Sc2Hf4Ta2C7 (R-3m); DFT-r2SCAN; unit cell volume (hexagonal axes, Z = 3) 582.3 Å³
(BBrCl2)(BBr3) (Pm); r²SCAN+rVV10; unit cell volume 227.4 Å³; number of atoms in the cell 8; volume per atom 28.43 Å³
Heusler Fe2TiSn (Fm-3m); DFT-r2SCAN; unit cell volume 230.7 Å³; number of formula units Z 4; volume per atom 14.42 Å³
cubic InN; AM05; unit cell volume (8 atoms) 124.6 Å³; volume per atom 15.58 Å³
Ti3Ag (Pm-3n); DFT-HSE06; unit cell volume (8 atoms) 133.6 Å³
CaZnH4 (Cmcm); DFT-r2SCAN; unit cell volume 290.4 Å³; number of formula units Z 4
Ta7Fe9Sb8 (P-42m); DFT-r2SCAN; unit cell volume 412.1 Å³; number of atoms in the cell 24
ScNi3 (R-3m); DFT-r2SCAN; unit cell volume (hexagonal axes) 464.0 Å³; number of atoms in the cell 36
CuNiCl3 (Cmc2_1); r²SCAN+U; unit cell volume 388.6 Å³; number of atoms in the cell 20
CaCu2P2 (I4/mmm); PET-OMat-S (machine-learned potential); unit cell volume (Z = 2) 157.0 Å³
In4GaP4Bi (R3m); PET-MAD-S 1.6 (machine-learned potential); unit cell volume (hexagonal axes) 800.7 Å³; number of atoms in the cell 30
orthorhombic KMgCl3; DFT-r2SCAN; unit cell volume (Z = 4) 481.8 Å³
VFe3Ir12 (P4/mmm); DFT-r2SCAN; unit cell volume (Z = 1) 220.8 Å³
PdNi (R-3m); PET-OMat-S (machine-learned potential); unit cell volume (hexagonal axes) 79.52 Å³; number of formula units Z 3
NbF4 (I4/mmm); r²SCAN+rVV10; unit cell volume 130.9 Å³; number of atoms in the cell 10
TiB2 (I4_1/amd); vdW-DF3-opt2; unit cell volume (12 atoms) 101.2 Å³
ZrTiZn (I4mm); DFT-HSE06; unit cell volume (6 atoms) 110.4 Å³; volume per atom 18.39 Å³
LaCuO3 (R-3c); DFT-PBEsol; unit cell volume (hexagonal axes) 338.1 Å³; number of formula units Z 6
Sr2ZnSi3 (Cm); DFT-PBEsol; unit cell volume (Z = 2) 260.0 Å³
SrPd2Sn2 (C2/m); GAM; unit cell volume 256.5 Å³; number of atoms in the cell 10
Cu2Au5Si (Cmcm); DFT-r2SCAN; unit cell volume (Z = 4) 501.8 Å³
Sr3Rh2Sn4 (C2/m); DFT-r2SCAN; unit cell volume 491.8 Å³; number of atoms in the cell 18
EuAgSn3 (I4mm); DFT-HSE06; unit cell volume (10 atoms) 279.5 Å³
ZrNbSe2 (P-6m2); DFT-r2SCAN; unit cell volume 75.80 Å³; number of formula units Z 1
Hf2TiS6 (C2/m); PBE+D3(BJ); unit cell volume (18 atoms) 368.7 Å³; volume per atom 20.48 Å³
AgBiTe2 (R-3m); rev-vdW-DF2; unit cell volume (hexagonal axes) 351.4 Å³; number of atoms in the cell 12; volume per atom 29.28 Å³
KAlF4 (I-4m2); SevenNet-0 (machine-learned potential); unit cell volume 198.4 Å³; number of atoms in the cell 12
W3NbMo2Ru3Ni3 (P-1); DFT-HSE06; unit cell volume 165.8 Å³; number of atoms in the cell 12
Sn2P2Se6 (P21/c); r²SCAN0; unit cell volume (20 atoms) 541.8 Å³
CuAsSe (P-3m1); r²SCAN+D3(BJ); unit cell volume 126.5 Å³; number of atoms in the cell 6
Na3OI (Pm-3m); PBE+D3; unit cell volume 102.7 Å³; number of formula units Z 1; volume per atom 20.54 Å³
Cd2Ge2PSb3 (C2); DFT-PBEsol; unit cell volume 456.9 Å³; number of atoms in the cell 16; volume per atom 28.56 Å³